Calculated properties

- ZnH4C4O4 in C2: DFT (r2SCAN) energy above hull 102 meV/atom, cohesive energy 4.86 eV/atom, density 2.21 g/cm³
- Pd (001) deposited on Si3N4 (0001) (α-silicon nitride type): r2SCAN+rVV10 with HSE06 band edges electron barrier 4.23 eV